DFT results

Formula; Space group; System; Method; Remark; Result
YNi4In6; P-6m2; (20-21) facet; the study of adsorption in HSE06 (starting from r²SCAN's structures); on one of two sides that nearly tie; "H adsorption energy (HSE06) -0.53 eV; CO adsorption energy (HSE06) -1.649 eV; HSE06 adsorption energy of H relative to that of CO 1.12 eV"
BaAl2Si2; Pnma; (001) facet; the study of adsorption in HSE06 (starting from r²SCAN's structures); at this coverage; "H adsorption energy (HSE06) -0.608 eV; CO adsorption energy (HSE06) -0.36 eV; HSE06 adsorption energy of H relative to that of CO -0.25 eV"
Mg3WN4; P2/c; (10-1) facet, slab: large; the study of adsorption in HSE06 (starting from r²SCAN's structures); -; H adsorption energy (HSE06) -0.08 eV